When alpha-lithium antimonide is calculated with DFT-PBEsol, the volume of the unit cell (Z = 2) is 153.8 Å³.